DFT results

According to r²SCAN, beryllium hexaaluminate (P2_1/c) has a volume of 8.7 Å³ per atom.
At the r2SCAN+rVV10 level, monolayer MoSi2N4 in contact with PtTe shows a unrelaxed work of separation of 0.301 J/m², a spacing of 3.512 Å, a work function of the contact of 4.759 eV and a change of vacuum level on adding the sheet of -0.175 eV.
At the r²SCAN level, Eu1 Ge1 (Cmcm) shows a log moment slope with log volume of 0.00 and a hydrostatic bulk modulus of 50.4 GPa.
According to r²SCAN, Nb1 O4 Rh1 (Pca2_1) has a formation energy of -2.07 eV per atom.